Computed values

| Compound | Symmetry | Method | Result |
|---|---|---|---|
| ZrMnRhGe | No. 216 | DFT-HSE06 | unit-cell volume (16 atoms) 233.2 Å³ |
| V4SnC2Se | No. 187 | DFT-r2SCAN | unit cell volume (8 atoms) 102.8 Å³ |
| BaPd2Sn2 | No. 11 | DFT-r2SCAN | cell volume (10 atoms) 245.2 Å³; volume per atom 24.52 Å³ |
| C19H18FNO | P21 | r²SCAN+rVV10 | volume of the unit cell 725.6 Å³; number of formula units Z 2 |